Calculated properties

Calculations on TiCo7 (Fm-3m) (-2.25% biaxial strain in the (001) plane) with PBEsol yield a cell volume per atom of 10.5 A^3/atom. With PBEsol, we obtain for MgCu2GeTe4 (I-42m) (+3% biaxial strain in the (001) plane) a lowest Γ-point phonon frequency excluding acoustic modes (imaginary reported as negative) of 43.29 cm^-1. With r²SCAN + SOC, we obtain for OsCd₂H₆ (Fm3̄m) an energy separation of the spin-split valence bands of 0.00 meV, a spin-splitting coefficient α_VB of 0.00 eV Å, a CB spin splitting of 0.00 meV and a spin-splitting coefficient α_CB of 0.00 eV Å. With LDA, we obtain for Hf₆Ge₂N (P3̄1m) (remark: doubtful: it includes the strain energy of another functional's geometry) a ΔH_f of -0.55 eV/atom. With HSE06, we obtain for the Nb_{Pd} defect in Nb₂Pd₃Se₈ (Pbam) (Wyckoff site 4g, x = 0.14, y = 0.28, z = 0) an E(+1/0) - E_VBM of 0.88 eV and an E_CBM - E(+1/0) of 0.13 eV. Calculations on CaPd3Al5 (Cmcm) with r2SCAN yield a V_zz(Ca) of 1.21 ×10²¹ V/m², a η_Q(Ca) of 0.32, a modulus of the calcium nuclear quadrupole coupling e²Qq/h of 1.19 MHz and a highest Ca NQR frequency of 0.253 MHz. With r²SCAN + SOC, we obtain for n-type conduction in cubic stannic oxide (Pa3̄) a S (600 K, doping 1e+18 cm⁻³) of -364 uV/K, a S (600 K, doping 1e+19 cm⁻³) of -178 uV/K and a S (600 K, doping 1e+20 cm⁻³) of -55 uV/K. With r2SCAN, we obtain for PtIn (C2/m) a free-carrier plasma frequency of 4.90 eV, a √⟨v_F²⟩ of 7.14 ×10⁵ m/s, a ρλ of 15.9 ×10⁻¹⁶ Ω m², a plasma frequency along the direction where it is lowest of 3.32 eV, a maximum Drude plasma frequency of 6.38 eV and a ρλ product along the best axis of 10.2 ×10⁻¹⁶ Ω m². Calculations on BaScF₅ (Immm) with r2SCAN yield a Ba 5p electron count per atom (filled states) of 5.9, a Ba 5p-band center vs. VBM (occupied states) of -8.25 eV, a Sc 3d electron count per atom (filled states) of 1.0, a Sc 3d-band center vs. VBM (occupied states) of -1.75 eV, a F 2p electron count per atom (filled states) of 5.7 and a F 2p-band center vs. VBM (occupied states) of -1.06 eV. With vdW-DF-cx, we obtain for Mg₆GeSb (P4/nmm) a net spin moment of 0.00 μB per atom. Calculations on the O_{S} defect in rhombohedral molybdenum(IV) sulfide (3a site, fractional coordinates 0, 0, 0.25, growth limit where the defect forms most readily) with r²SCAN+rVV10 with HSE06 band edges yield a defect formation energy at the valence band maximum (q = 0) of 0.47 eV. With r2SCAN, we obtain for Hf₂TiCu (P4/mmm) a C11 of 193 GPa, a C12 of 66.8 GPa, a C13 of 102 GPa, a C33 of 163 GPa, a C44 of 62.5 GPa and a C66 of 48.7 GPa. With HSE06, on the structure from r²SCAN+U, we obtain for ZnNiSi₂O₆ (C2/c) an ε_∞ of 3.04. Calculations on Cr3Te2S2 (C2/m) with r2SCAN yield a C11 of 114 GPa, a C12 of 48.5 GPa, a C13 of 26.8 GPa, a C22 of 121 GPa, a C23 of 39.8 GPa and a C33 of 104 GPa. Calculations on weberite Na₂NiGaF₇ with r²SCAN+U yield an energy separation to the next valence band of the same spin of 0.16 eV. With r2SCAN, we obtain for ordered InP₀.₂₅Sb₀.₇₅ (P4̄m2) a lowest Γ-point phonon frequency excluding acoustic modes (imaginary reported as negative) of 37.61 cm^-1. Calculations on SrHOCl (C2/m) with HSE06+BSE yield a binding energy E_b of the lowest-energy direct exciton of 0.869 eV, an energy of the lowest optically active exciton of 5.562 eV and a refractive index at λ = 589 nm from the Bethe–Salpeter equation of 1.772. With r²SCAN+rVV10 shifted to the HSE06 gap, we obtain for P₂TeSe₆ (R3) a RI at 589 nm (polarization ⊥ c) of 5.61 and a refractive index for 589 nm light polarised parallel to the c-axis of 4.32. With rVV10, we obtain for S2As2O9 (P21/c) a directionally averaged hole effective mass (harmonic mean) of 2.380 m_e. Calculations on Zr₈Ag (I4/mmm) with r2SCAN yield a volumetric mass density of 6.92 g cm⁻³. Calculations on As on Se's site in K4GeSe4 (P-43n) (site 24i at 0.1 0.35 0.61, in the growth that favours it most) with r²SCAN+rVV10 with HSE06 band edges yield a formation energy (E_F = E_g/2) of 1.18 eV. With r2SCAN, we obtain for ordered Mg₀.₄Zn₀.₆ (Fdd2) an ε_2^inter(3 eV) of 6.9 and an ε_2^inter(5 eV) of 1.8. With r²SCAN+rVV10 with HSE06 band edges, we obtain for the Va_{Si} defect in Na₃SiSe₄ (P2₁/c) (crystallographic site 4e, x/a = 0.11, y/b = 0.22, z/c = 0.03) (remark: further charges may be stable) an unpaired-spin count for q = 0 of 0.00 and an unpaired-spin count for q = -1 of 1. With r²SCAN+rVV10, we obtain for USnBr₆ (P1̄) a C24 of 0.4 GPa, a C25 of -0.2 GPa, a C26 of -0.1 GPa, a C34 of -0.1 GPa, a C35 of -0.4 GPa and a C36 of 0.6 GPa. Calculations on La₄PdS₇ (C2/m) with r2SCAN yield a free-carrier plasma frequency of 0.73 eV, a √⟨v_F²⟩ of 1.96 ×10⁵ m/s, a ρλ of 218 ×10⁻¹⁶ Ω m², a plasma frequency along the direction where it is lowest of 0.16 eV, a maximum Drude plasma frequency of 1.20 eV and a ρλ product along the best axis of 90.2 ×10⁻¹⁶ Ω m². With r²SCAN+rVV10 with HSE06 band edges, we obtain for the Cr_{Zn} defect in zinc telluride (ZnTe) (at the defect's most favorable μ limit) (remark: further charges may be stable) a formation energy (E_F = E_g/2) of 0.91 eV. Calculations on Zn₂AlBiO₆ (R3) with PBEsol (remark: doubtful) yield a directionally averaged hole effective mass (harmonic mean) of 2.218 m_e. With r2SCAN, we obtain for Sc₄Co₂PtZn (R3̄m) a ΔH_f of -0.59 eV/atom. With r2SCAN, we obtain for the (001) facet of calcium tetraboride (CaB₄) (P4/mbm) (terminated by half a plane of Ca, with B beneath) an outward displacement of the outermost Ca atoms relative to the slab centre of -0.24 Å. With r2SCAN, we obtain for LiOsF6 (R-3) (remark: doubtful: two programs disagree under PBEsol) a cell volume per atom of 12.2 A^3/atom. Calculations on n-type conduction in chalcostibite copper antimony disulphide with r²SCAN + SOC (remark: The undoped crystal's own electrons and holes change the coefficient by 10 μV/K or more up to 10¹⁸ per cm³ at 900 K, and the second set's often at heavier doping and lower temperature too. Those values hang on the gap, and on giving electrons and holes the same relaxation time. r2SCAN usually makes a gap too narrow) yield a maximum power factor per unit relaxation time (PF/τ) at 300 K of 33 ×10¹⁰ W/(m K² s), a maximum power factor per unit relaxation time (PF/τ) at 600 K of 69 ×10¹⁰ W/(m K² s) and a maximum power factor per unit relaxation time (PF/τ) at 900 K of 91 ×10¹⁰ W/(m K² s). With r²SCAN+rVV10 and r²SCAN, we obtain for digallium pentatelluride (Ga₂Te₅) (Cmc2₁) a Raman shift of the strongest line of 116 cm^-1, an area percentage of the strongest Raman peak of 26, a Raman scattering efficiency of the most intense mode of 43000 ×10⁻⁹ per cm per sr, a Raman efficiency (total) of 170000 ×10⁻⁹ per cm per sr and an average electronic permittivity ε_el of 12.99.